{"compound": "trigonal As2C3N3Zr8", "space_group": "P-3m1, trigonal", "method": "r2SCAN", "abs. cross section per particle volume (small sphere in water, 400–700 nm) [μm²/μm³]": 22, "abs. cross section per particle volume (small sphere in water, 700–1350 nm) [μm²/μm³]": 4.9}
{"compound": "ScNi5P", "space_group": "P4/mmm", "method": "r2SCAN", "abs. cross section per particle volume (small sphere in water, 400–700 nm) [μm²/μm³]": 14, "abs. cross section per particle volume (small sphere in water, 700–1350 nm) [μm²/μm³]": 3.0}
{"compound": "trigonal Sc7Zr2", "space_group": "P-31m, trigonal", "method": "r2SCAN", "abs. cross section per particle volume (small sphere in water, 400–700 nm) [μm²/μm³]": 20, "abs. cross section per particle volume (small sphere in water, 700–1350 nm) [μm²/μm³]": 6.0}
{"compound": "tetragonal Ag3Ga12Zn", "space_group": "P4/mmm, tetragonal", "method": "r2SCAN", "abs. cross section per particle volume (small sphere in water, 400–700 nm) [μm²/μm³]": 3.8, "abs. cross section per particle volume (small sphere in water, 700–1350 nm) [μm²/μm³]": 1.2}
{"compound": "cubic Ba2CaO6Ru", "space_group": "Fm-3m, cubic", "method": "r2SCAN", "abs. cross section per particle volume (small sphere in water, 400–700 nm) [μm²/μm³]": 15, "abs. cross section per particle volume (small sphere in water, 700–1350 nm) [μm²/μm³]": 1.3}